First-principles data

We ran DFT (PBEsol) on Ni₃Pd (Imm2, No. 44) (without spin polarization) (remark: doubtful) and found that its DOS within ~0.4 eV of EF is 2.465 states/eV per atom and its energy with respect to the ferromagnetically initialized state is 62.25 meV per Ni atom.

We ran TASK on PbSrNa₂Cl₆ (R3, No. 146) and found that its electron band mass is 2.30 m_e.

We ran DFT (r2SCAN) on Au₆Y₅Ca (Cmmm, No. 65) and found that its shortest Y–Au bond length is 3.04 Å and its shortest Ca–Au bond length is 3.16 Å.

When Sn₆CuTi₁₀ (P3̄1m, No. 162) is calculated with DFT (r2SCAN), the formation energy per atom is -0.37 eV per atom.

We ran r²SCAN+rVV10 on C17H16INO2 (P21) and found that its occupation n_2p per C atom is 2.8, its VBM-referenced center of mass of the occupied C 2p partial DOS is -4.97 eV, its occupation n_1s per H atom is 0.7, its VBM-referenced center of mass of the occupied H 1s partial DOS is -5.91 eV, its occupation n_2p per O atom is 4.5 and its VBM-referenced center of mass of the occupied O 2p partial DOS is -4.18 eV.

We ran r²SCAN+rVV10 on Tl₃KCs₄Br₈ (R3̄m, No. 166) and found that its formation energy per atom is -1.59 eV per atom.

We ran DFT (r2SCAN) on SnCa₇Ge₂N₂ (Cmmm, No. 65) and found that its λ_dip (reflectance) is 580 nm and its reflectivity at the dip is 35 %.

We ran r²SCAN+rVV10 with HSE06 band edges on I on the Te site (I(Te)) in sulvanite-type VCu₃Te₄ (remark: further charges may be stable) and found that its N_unpaired (q = +1) is 0.00 and its N_unpaired (q = 0) is 1.

When Ca2AgAu4Zn3 (P-4m2) is calculated with DFT (r2SCAN), the (ρλ)_max (worst transport axis) is 18.9 ×10⁻¹⁶ Ω m².

We ran DFT (r2SCAN) on Li3IrH6 (Im-3m) and found that its net spin moment is 0.00 μB/atom.

We ran DFT (r2SCAN) on IrMoZr₂ (P4/mmm, No. 123) and found that its formation energy per atom is -0.54 eV per atom.

When Pd5Ge (R32) (on the lattice of Pd5Sn) is calculated with PET-OMat-S (machine-learned potential), the softest optical mode frequency at q = 0 (negative if unstable) is -32.55 1/cm.

When mobile holes (h⁺) in BiBa₄AsO (I4mm, No. 107) is calculated with r²SCAN+SOC (remark: The undoped crystal's own electrons and holes change the coefficient by 10 μV/K or more up to 10¹⁸ per cm³ at 600 K and up to 10¹⁹ at 900 K, and the second set's often at heavier doping and lower temperature too. Those values hang on the gap, and on giving electrons and holes the same relaxation time. r2SCAN usually makes a gap too narrow. HSE06 gives these bands a gap of 0.70 eV), the thermopower S with 1e+18 carriers/cm³ at 600 K is 451 uV/K, the thermopower S with 1e+19 carriers/cm³ at 600 K is 272 uV/K, the thermopower S with 1e+20 carriers/cm³ at 600 K is 113 uV/K and the thermopower S with 1e+21 carriers/cm³ at 600 K is 46 uV/K.

When GaLiSeS (Cc, No. 9) is calculated with DFT (r2SCAN), the elastic stiffness constant C44 is 34.2 GPa, the elastic stiffness constant C55 is 33.9 GPa, the elastic stiffness constant C66 is 18.1 GPa, the elastic stiffness constant C15 is -0.5 GPa, the elastic stiffness constant C25 is -0.7 GPa and the elastic stiffness constant C35 is -1.4 GPa.

We ran r²SCAN+rVV10 on C₁₆H₁₆N₄ (P1̄, No. 2) and found that its energy above hull (E_hull) is 236 meV/atom, its cohesive energy per atom is 4.96 eV per atom and its calculated density is 1.35 g cm⁻³.

When NaNbS6 (Cc) is calculated with DFT (r2SCAN), the elastic stiffness constant C44 is 11.8 GPa, the elastic stiffness constant C55 is 16.2 GPa, the elastic stiffness constant C66 is 11.2 GPa, the elastic stiffness constant C15 is 3.4 GPa, the elastic stiffness constant C25 is -1.0 GPa and the elastic stiffness constant C35 is -2.1 GPa.